First-principles data

At the DFT-PBEsol level, CaAgIn2 (R3m) shows a volume of the unit cell (hexagonal axes) of 305.5 Å³, a number of atoms in the cell of 12 and a volume per atom of 25.46 Å³.
According to DFT-HSE06, Sr2CrZrO6 (I4/m) has a unit-cell volume of 247.6 Å³ and a number of atoms in the cell of 20.
At the DFT-PBEsol level, TlBi (#221) shows a volume of the conventional unit cell (2 atoms) of 58.52 Å³.
At the DFT-PBEsol level, Sn11Si (#5) shows a volume of the conventional unit cell of 678.1 Å³, a number of atoms in the cell of 24 and a volume per atom of 28.26 Å³.
At the DFT-r2SCAN level, La4In3Ge (Pmm2) shows a unit-cell volume (8 atoms) of 252.9 Å³.
According to SevenNet-l3i5 (machine-learned potential), GeHfO3 (#221) has a unit cell volume (5 atoms) of 68.36 Å³.
According to DFT-r2SCAN, EuMnSi (#129) has a volume of the unit cell of 129.7 Å³ and a number of formula units Z of 2.
At the DFT-r2SCAN level, Mn8Co (I4/mmm) shows a cell volume V (Z = 2) of 253.1 Å³.
At the rev-vdW-DF2 level, Bi2Sb2Ga2Te9 (#12) shows a unit cell volume (30 atoms) of 950.6 Å³.
At the DFT-r2SCAN level, bixbyite In2O3 shows a cell volume V (Z = 16) of 1048 Å³ and a volume per atom of 13.10 Å³.
According to AM05, wolframite InTaO4 has a volume of the conventional unit cell of 146.7 Å³ and a number of formula units Z of 2.
At the rev-vdW-DF2 level, BaGeH4 (#129) shows a unit cell volume of 159.7 Å³ and a number of formula units Z of 2.
According to GFN1-xTB (tight binding), Pd has a volume of the unit cell of 63.28 Å³ and a number of atoms in the cell of 4.
According to DFT-PBEsol, HfTi3N4 (#221) has a conventional cell volume (8 atoms) of 79.31 Å³.
At the PET-OMAD-S (machine-learned potential) level, W2MoO9 (#65) shows a unit-cell volume (24 atoms) of 360.2 Å³.
At the DFT-r2SCAN level, SrCaPt8B2 (P6/mmm) shows a conventional cell volume of 197.3 Å³ and a number of formula units Z of 1.
At the DFT-r2SCAN level, CdPbO3 (#148) shows a cell volume V (hexagonal axes, 30 atoms) of 423.5 Å³.
According to DFT-HSE06, Sr2AuAs (#225) has a unit-cell volume of 444.5 Å³ and a number of atoms in the cell of 16.
According to EAM (force field), PtPd2 (P-3m1) has a cell volume of 44.03 Å³, a number of atoms in the cell of 3 and a volume per atom of 14.68 Å³.
At the SevenNet-0 (machine-learned potential) level, NaSr3Sb2H (#71) shows a volume of the unit cell of 419.2 Å³ and a number of atoms in the cell of 14.
According to DFT-PBEsol, WMo (R-3m) has a conventional cell volume (hexagonal axes) of 372.2 Å³ and a number of atoms in the cell of 24.
At the r²SCAN+rVV10 level, Hf3Se4 (#214) shows a unit cell volume of 1199 Å³, a number of atoms in the cell of 56 and a volume per atom of 21.41 Å³.
At the DFT-r2SCAN level, CN (#186) shows a unit cell volume (Z = 2) of 25.89 Å³.
At the GFN1-xTB (tight binding) level, TaW3S8 (#25) shows a volume of the unit cell (Z = 1) of 202.1 Å³ and a volume per atom of 16.84 Å³.